Task: estimate the r2SCAN result for the (100) surface of Mg3V2Al18 (Fd-3m) (ending in 4 Al over Al and, on the other side, ending in 2 Al over MgAl4).
Answer: mean surface energy 1.27 J/m² and mean tensile surface stress averaged over directions 2.0 N/m

Task: estimate the PET-OMat-S+D3(BJ) (machine-learned potential) result for HfSn4S3Se7 (P3m1).
Answer: energy of formation -0.61 eV/atom

Task: estimate the r2SCAN result for Sr2GeO4 (Fddd).
Answer: elastic constant (C44) 14.9 GPa, elastic constant (C55) 28.4 GPa and elastic constant (C66) 22.6 GPa

Task: estimate the r2SCAN result for the Ho-Co-Ga compound Ho4Co3Ga16 (P4/mmm).
Answer: permittivity at 633 nm (ε1) 5.6 and permittivity at 633 nm (ε2) 31

Q: What does r2SCAN give for Y3MgN (yttrium magnesium nitride) (Cmmm) (remark: metallic, and in good metals electrons carry most of the heat)?
A: The bulk over shear modulus is 1.49, the longitudinal sound speed is 5.49 km/s, the transverse sound speed is 3.27 km/s, the mean sound speed is 3.62 km/s, the Debye temperature is 376 K and the minimum lattice thermal conductivity is 0.82 W/(m K).

Task: estimate the HSE06 result for a neutral palladium monovacancy (12-fold site) in Pd-Sn compound Pd2Sn (P-62m) (Sn-rich environment, 27 atoms per supercell) (remark: doubtful: it includes the strain energy of another functional's geometry).
Answer: defect formation energy 0.26 eV

Task: estimate the r²SCAN+rVV10 result for RbBaUS4 (rubidium barium uranium sulfide) (I4mm).
Answer: energy of formation -1.88 eV/atom

Q: What does r2SCAN give for the Sr-Mg-Ni-Sn compound Sr2MgNiSn6 (P-3m1)?
A: The plasma frequency is 3.76 eV, the rms Fermi velocity is 5.22 ×10⁵ m/s, the resistivity times mean free path is 19.9 ×10⁻¹⁶ Ω m², the lowest plasma frequency is 3.00 eV, the highest plasma frequency is 4.09 eV and the resistivity times mean free path along best axis is 16.8 ×10⁻¹⁶ Ω m².